Simulation summary

Within r2SCAN meta-GGA, tetragonal Sc$_{2}$Ba$_{3}$O$_{5}$S [P4/mmm] is found to have a Pugh's ratio B/G of 2.12, a longitudinal wave velocity of 5.27 km/s, a S-wave velocity V$_{S}$ of 2.84 km/s, an average sound speed v$_{avg}$ of 3.17 km/s, a Debye temperature T$_{D}$ of 361 K and a theoretical minimum κ$_{L}$ of 0.89 W/mK.

tetragonal In$_{2}$ZrHf [P4/mmm] was studied in r2SCAN meta-GGA (remark: metallic, and in good metals electrons carry most of the heat), where its Pugh's ratio B/G equals 1.79, its longitudinal wave velocity equals 4.35 km/s, its S-wave velocity V$_{S}$ equals 2.46 km/s, its average sound speed v$_{avg}$ equals 2.74 km/s, its Debye temperature T$_{D}$ equals 293 K and its theoretical minimum κ$_{L}$ equals 0.66 W/mK.

Within r2SCAN meta-GGA, monoclinic IrNa$_{2}$Cs$_{2}$O$_{4}$ [C2/m] is found to have a Pugh's ratio B/G of 3.00, a longitudinal wave velocity of 3.48 km/s, a S-wave velocity V$_{S}$ of 1.67 km/s, an average sound speed v$_{avg}$ of 1.88 km/s, a Debye temperature T$_{D}$ of 212 K and a theoretical minimum κ$_{L}$ of 0.55 W/mK.

Within r2SCAN+rVV10, Ba2SnS4 [P21/c] is found to have a Pugh's ratio B/G of 2.76, a longitudinal wave velocity of 3.64 km/s, a S-wave velocity V$_{S}$ of 1.80 km/s, an average sound speed v$_{avg}$ of 2.02 km/s, a Debye temperature T$_{D}$ of 197 K and a theoretical minimum κ$_{L}$ of 0.43 W/mK.